When the rubidium plutonium molybdenum oxide RbPuMo2O8 (P-3m1, no. 164) is calculated with r2SCAN+U, the net moment is 5.00 μB/formula unit. We ran r2SCAN+rVV10 on intermetallic FeCoNi (P3m1, no. 156) (remark: another spin order may be lower) and found that its total spin moment per formula unit is 5.24 μB. We ran r2SCAN on B3 MgS and found that its magnetic moment is 0.00 μB/formula unit. We ran r2SCAN on the vanadium oxide VO2 (I41/amd, no. 141) (remark: another spin order may be lower) and found that its magnetic moment is 1.00 μB/formula unit. We ran BEEF-vdW on intermetallic YReNi4 (F-43m, no. 216) (remark: another spin order may be lower) and found that its magnetic moment is 3.94 μB per formula unit. When the calcium copper oxide CaCu4O3 (P-1, no. 2) is calculated with r2SCAN, the net magnetic moment is 0.00 μB per formula unit. We ran r2SCAN+rVV10 on V3Te4Se2 (C2/m, no. 12) (remark: the magnetic order is undecided) and found that its total magnetic moment is 4.56 μB per formula unit. When URhSn (P-62m) is calculated with LDA (remark: other calculations of this phase find no net moment), the net moment per formula unit is 2.06 μB. We ran r2SCAN on LiGe2N3 (Cc, no. 9) and found that its total magnetic moment is 0.00 μB per formula unit. When Ni9Pt2Pd (P4/mmm) is calculated with r2SCAN, the net moment is 8.35 μB/formula unit. When the cobalt iron boride Co2FeB2 (P4/mbm, no. 127) is calculated with LDA (remark: another spin order may be lower), the total magnetic moment is 2.01 μB per formula unit. When NbRu4Ga3 (Im-3m) is calculated with r2SCAN, the magnetic moment is 0.00 μB per formula unit. We ran r2SCAN+rVV10 on Tl2CuMnFeTe4 (P4222) and found that its total magnetic moment is 0.00 μB per formula unit. We ran HSE06 on cubic perovskite BiFeO3 (remark: another spin order may be lower) and found that its total magnetic moment is 5.0 μB per formula unit. We ran r2SCAN+rVV10 on Ge2SeS (Pmc21, no. 26) and found that its total spin moment is 0.00 μB/formula unit. We ran r2SCAN on intermetallic RuFeCoGa (P42/mmc, no. 131) (remark: another spin order may be lower) and found that its magnetic moment per formula unit is 4.73 μB.